Computed values

At the PBEsol+DMFT level, monoclinic CoPd4In3 in P2/m (biaxially strained by -0.8% in the (001) plane) shows a Sommerfeld coefficient γ of 69.808 mJ/(mol K²).
According to PBEsol+DMFT, W4Co in I4/m has a Sommerfeld coefficient γ of 28.575 mJ/(mol K²).
At the PBEsol+DMFT level, the rhombohedral Ti2ZrMoC4(11-20) surface in R3m (6.2 Å thin film) shows a Sommerfeld coefficient γ of 8.552 mJ/(mol K²).
At the PBEsol+DMFT level, Fe2C in I4/mcm shows a Sommerfeld coefficient γ of 41.40 mJ/(mol K²).
At the PBEsol+DMFT level, orthorhombic Ni5Ge in Cmmm shows a Sommerfeld coefficient γ of 31.716 mJ/(mol K²).
According to PBEsol+DMFT, tetragonal Ru2Co11NiZn2 in I4/mmm (biaxially strained by -1% in the (001) plane) has a Sommerfeld coefficient γ of 128.58 mJ/(mol K²).
At the PBEsol+DMFT level, tetragonal CuBeSe2 in I-42d (+0.5% [110] uniaxial strain) shows a Sommerfeld coefficient γ of 7.508 mJ/(mol K²).
At the PBEsol+DMFT level, Zr3Nb3N4O6 in Amm2 (remark: doubtful: the average over energy may be far from the value at the Fermi level itself, and can even change the other way) shows a Sommerfeld coefficient γ of 11.46 mJ/(mol K²).